{"compound": "MnZn3S4(10-10) surface", "space_group": "#156", "method": "DFT (r2SCAN)", "specific surface energy [J/m2]": 0.5}
{"compound": "Mg5CdO6", "space_group": "C2/m", "system": "(10-1) surface, ending in O over Mg5CdO4", "method": "DFT (r2SCAN)", "specific surface energy [J/m2]": 1.0}
{"compound": "SnInAgSe2S2(001) surface", "space_group": "#74", "method": "r2SCAN+rVV10", "remark": "may be polar", "specific surface energy [J/m2]": 0.6}
{"compound": "SnCoY(001) surface", "space_group": "#62", "system": "outermost layer Y, subsurface Sn", "method": "DFT (r2SCAN)", "specific surface energy [J/m2]": 1.6}
{"compound": "K2TeBr4I2(001) surface", "space_group": "#12", "system": "6.4 Å thin film", "method": "r2SCAN+SOC", "remark": "doubtful: it includes the strain energy of another functional's geometry", "specific surface energy [J/m2]": 0.1}
{"compound": "NaSr(BF4)(SO4)", "space_group": "Pmmn", "system": "(100) surface", "method": "DFT (r2SCAN)", "specific surface energy [J/m2]": 0.2}
{"compound": "VTa3Sr4O12(01-18) surface", "space_group": "#148", "method": "DFT (r2SCAN)", "remark": "perhaps lowered by a distortion", "specific surface energy [J/m2]": 1.2}
{"compound": "Heusler TiFe2Si(111) surface", "system": "spin-unpolarized", "method": "DFT (r2SCAN)", "remark": "may be polar", "specific surface energy [J/m2]": 3.5}
{"compound": "Rh6La2B(111) surface", "space_group": "#225", "method": "DFT (r2SCAN)", "specific surface energy [J/m2]": 1.6}
{"compound": "In2Ag3(10-10) surface", "space_group": "#164", "method": "DFT (r2SCAN)", "specific surface energy [J/m2]": 0.8}
{"compound": "CuNiFe2(111) surface", "space_group": "#123", "method": "DFT (r2SCAN)", "specific surface energy [J/m2]": 2.2}
{"compound": "Y3Ni3Ir", "space_group": "R-3", "system": "(10-11) surface, no spin", "method": "DFT (r2SCAN)", "remark": "perhaps lowered by a distortion", "specific surface energy [J/m2]": 1.3}
{"compound": "RbSO2F(001) surface", "space_group": "#11", "system": "outermost layer 2 O, subsurface Rb", "method": "DFT (r2SCAN)", "specific surface energy [J/m2]": 0.1}
{"compound": "HgZnGeS4", "space_group": "I-4", "system": "(110) surface", "method": "DFT (r2SCAN)", "specific surface energy [J/m2]": 0.5}
{"compound": "HfNi6Ge4", "space_group": "P-6m2", "system": "(10-10) surface, no spin", "method": "DFT (r2SCAN)", "specific surface energy [J/m2]": 1.6}
{"compound": "NiRbBr3(10-10) surface", "space_group": "#194", "system": "18.8 Å thin film", "method": "WC", "remark": "not the ground state; doubtful: it includes the strain energy of another functional's geometry", "specific surface energy [J/m2]": 0.1}